Li2AgPb (space group F-43m) by PET-OMat-S (machine-learned potential) -> volume of the conventional unit cell 307.8 Å³, number of formula units Z 4
hexagonal ZrRuSn (space group P-62m, hexagonal) by GGA-PBEsol -> volume of the unit cell 164.9 Å³, number of formula units Z 3
tetragonal Fe2Co2Pd (space group I4mm, tetragonal) by MACE-MPA-0 (machine-learned potential) (remark: doubtful: it relaxed to a cell whose proportions differ from the given one's by over 8%) -> cell volume (Z = 2) 125.3 Å³, volume per atom 12.53 Å³
Hf4AsN4Te (space group Pmma) by r²SCAN -> conventional cell volume (20 atoms) 313.8 Å³
triclinic AlGe3MoN5 (space group P1, triclinic) by r²SCAN -> unit cell volume (Z = 8) 987.2 Å³
monoclinic VCrB2 (space group Cm, monoclinic) by GGA-PBEsol -> unit cell volume (Z = 8) 271.6 Å³
zincblende magnesium sulfide by LDA -> volume of the conventional unit cell 175.2 Å³, number of atoms in the cell 8, volume per atom 21.90 Å³
NaLiCdO2 (space group C2/m) by r²SCAN -> unit cell volume 256.8 Å³, number of formula units Z 4